Computed values

MgAu₂Ga (space group #194) / PBEsol with spin–orbit coupling / superconducting temperature at other mu star (0.10) 0.00 K / superconducting temperature at other mu star (0.16) 0.00 K